Computed values

When CoSBr [Pmmn] is calculated with vdW-DF, the cell volume (Z = 2) is 130.3 Å³ and the volume per atom is 21.72 Å³. When YAgMg intermetallic [P-62m] is calculated with SevenNet-l3i5 (machine-learned potential) (remark: doubtful: it relaxed to a cell whose proportions differ from the given one's by over 8%), the cell volume (Z = 3) is 215.3 Å³ and the volume per atom is 23.93 Å³. When WCo2GeSi2 [P4mm] is calculated with DFT (LDA), the cell volume (Z = 1) is 70.99 Å³. When BaSrCaFeS6 [P42/mmc] is calculated with DFT-PBEsol, the cell volume is 447.6 Å³ and the number of atoms in the cell is 20. When LaSc2O4 (lanthanum scandium oxide) [Cmcm] is calculated with DFT-PBEsol, the cell volume is 348.5 Å³ and the number of atoms in the cell is 28. We ran DFT-r2SCAN on Ta3Co8Al [P3m1] and found that its cell volume is 151.6 Å³ and its number of formula units Z is 1. When In3GaP2Sb2 [R3m] is calculated with DFT-PBEsol, the cell volume (hexagonal axes) is 679.5 Å³, the number of formula units Z is 3 and the volume per atom is 28.31 Å³. We ran r2SCAN+rVV10 on molybdenum ditelluride [P-6m2] and found that its cell volume is 239.0 Å³, its number of atoms in the cell is 9 and its volume per atom is 26.56 Å³. We ran HSE06+D3(BJ) on Ti2AsS2 [C2/m] and found that its cell volume is 172.4 Å³ and its number of formula units Z is 2. We ran DFT-PBE on NbW intermetallic [Cmme] and found that its cell volume is 135.4 Å³, its number of formula units Z is 4 and its volume per atom is 16.93 Å³. When Nb3C (niobium carbide) [Pnma] is calculated with DFT-r2SCAN, the cell volume is 233.3 Å³ and the number of formula units Z is 4. We ran DFT-r2SCAN on Y2MnIr4As3 (yttrium manganese iridium arsenide) [P-4m2] (remark: not the ground state; doubtful) and found that its cell volume (10 atoms) is 175.7 Å³. When In2ZnSiTe4 [I-42m] is calculated with BEEF-vdW, the cell volume (16 atoms) is 516.0 Å³. We ran rev-vdW-DF2 on VZrS2Se2 [C2/m] and found that its cell volume is 255.8 Å³ and its number of formula units Z is 2. We ran DFT-r2SCAN on NiAl5 intermetallic [P-3m1] and found that its cell volume is 87.99 Å³ and its number of formula units Z is 1. When wurtzite GaN [P63mc] is calculated with PET-OMAD-S (machine-learned potential), the cell volume (4 atoms) is 45.52 Å³.